Simulation summary

Task: estimate the r2SCAN+rVV10 result for Sr3Bi2Te2S4 (#166).
Answer: heat capacity at constant volume (50 K) 109 J/(mol K), heat capacity at constant volume (100 K) 199 J/(mol K), heat capacity at constant volume (200 K) 251 J/(mol K), heat capacity at constant volume (298 K) 263 J/(mol K), heat capacity at constant volume (600 K) 272 J/(mol K) and heat capacity at constant volume (1000 K) 274 J/(mol K)